Computed values

Task: estimate the PET-OMat-S (machine-learned potential) result for PtNiCu6 (space group P4/mmm).
Answer: volume of the conventional unit cell 97.45 Å³ and number of atoms in the cell 8

Task: estimate the r2SCAN result for Sr2Au6GaSi (space group R-3m).
Answer: volume of the conventional unit cell (hexagonal axes) 683.1 Å³ and number of atoms in the cell 30

Task: estimate the r²SCAN+rVV10 result for Pd2Ag3 (space group Immm).
Answer: volume of the conventional unit cell 159.3 Å³, number of atoms in the cell 10 and volume per atom 15.93 Å³

Task: estimate the PBEsol result for barium hexafluoropalladate (BaPdF6) (space group Fm-3m).
Answer: volume of the conventional unit cell 700.9 Å³ and number of formula units Z 4

Q: What does PBE give for EuSrSeTe (space group R3m)?
A: The volume of the conventional unit cell (hexagonal axes, Z = 3) is 396.4 Å³.

Q: What does r²SCAN+rVV10 give for CuMg2GaS4 (space group Pmn21)?
A: The volume of the conventional unit cell is 326.9 Å³ and the number of formula units Z is 2.

Task: estimate the optB88-vdW result for CaTiIr2Ge (space group I-4m2).
Answer: volume of the conventional unit cell 188.7 Å³ and number of atoms in the cell 10

Q: What does PBEsol give for Hf3FeRh2 (space group P4/mmm)?
A: The volume of the conventional unit cell is 96.91 Å³, the number of atoms in the cell is 6 and the volume per atom is 16.15 Å³.

Task: estimate the r2SCAN result for La5Ag4Cd (space group P4/mmm).
Answer: volume of the conventional unit cell (Z = 1) 282.6 Å³

Q: What does r2SCAN give for TiNiSi2 (space group Pmn21)?
A: The volume of the conventional unit cell (Z = 2) is 102.7 Å³ and the volume per atom is 12.84 Å³.

Q: What does LDA give for LiRuSc2 (space group Fm-3m)?
A: The volume of the conventional unit cell is 259.9 Å³ and the number of formula units Z is 4.

Q: What does r²SCAN+rVV10 give for KGdGeS4 (space group P21)?
A: The volume of the conventional unit cell (14 atoms) is 351.1 Å³ and the volume per atom is 25.08 Å³.

Q: What does r2SCAN give for Ag2SnSi3As6 (space group P1)?
A: The volume of the conventional unit cell (12 atoms) is 282.3 Å³.

Task: estimate the HSE06 result for BaV2O2F8 (space group P622).
Answer: volume of the conventional unit cell (39 atoms) 866.6 Å³

Task: estimate the PET-OMat-S (machine-learned potential) result for CoSn4 (space group P4/nbm).
Answer: volume of the conventional unit cell (Z = 2) 230.2 Å³

Task: estimate the r²SCAN+SOC result for AgGa4AlSe8 (space group P-42m).
Answer: volume of the conventional unit cell 350.7 Å³, number of formula units Z 1 and volume per atom 25.05 Å³